First-principles data

1. VMoPd (P4/nmm): GGA-PBEsol volume of the unit cell (6 atoms) 85.90 Å³
2. ScGa$_5$As (scandium gallium arsenide) (Cm, #8): r²SCAN volume of the unit cell 2785 Å³, number of formula units Z 20, volume per atom 19.89 Å³
3. C$_6$H$_{23}$N$_3$NiO$_7$Te (P$\bar{1}$, #2): rVV10 volume of the unit cell 716.0 Å³, number of atoms in the cell 82
4. auricupride (Cu$_3$Au): HSEsol volume of the unit cell 51.60 Å³, number of formula units Z 1
5. Ag$_2$SeBr$_6$ (Fm$\bar{3}$m, #225): PBE+D3(BJ) volume of the unit cell 995.6 Å³, number of formula units Z 4
6. SnO$_2$ (tin dioxide) (C2/c, #15): MACE-MPA-0 (machine-learned potential) volume of the unit cell (24 atoms) 407.8 Å³, volume per atom 16.99 Å³
7. Ru (ruthenium): r2SCAN+D3(BJ)-ATM volume of the unit cell (2 atoms) 26.84 Å³
8. Mg$_2$ScNbO$_6$ (magnesium scandium niobium oxide) (P4/mmm, #123): GGA-PBE volume of the unit cell 127.5 Å³, number of atoms in the cell 10
9. Ru-Ag-Cu compound RuAg$_3$Cu$_4$ (P2/m, #10): r²SCAN volume of the unit cell (8 atoms) 112.1 Å³
10. CsMo$_2$Cl$_7$ (cesium molybdenum chloride) (P2$_1$/m, #11): r²SCAN volume of the unit cell (20 atoms) 553.4 Å³, volume per atom 27.67 Å³
11. Mg$_2$SeTe (P4/mmm, #123): mBEEF volume of the unit cell 93.01 Å³, number of atoms in the cell 4
12. Mn$_2$WO$_6$ (manganese tungsten oxide) (P$\bar{3}$1c, #163): GGA-PBE volume of the unit cell 194.6 Å³, number of atoms in the cell 18, volume per atom 10.81 Å³